TaNb4C5 in R-3m
functional: PET-OMat-S (machine-learned potential)
unit cell volume (hexagonal axes): 341.7 Å³
number of atoms in the cell: 30

CrAsO4 in Cmcm, no. 63
functional: PET-OMat-S+D3(BJ) (machine-learned potential)
remark: not the ground state
unit cell volume: 275.1 Å³
number of atoms in the cell: 24

Ge3Si5 in P3m1
functional: GFN1-xTB (tight binding)
unit cell volume: 183.0 Å³
number of formula units Z: 1

RbMgSbI6 in P312, no. 149
functional: MACE-MPA-0 (machine-learned potential)
unit cell volume (9 atoms): 437.4 Å³
volume per atom: 48.60 Å³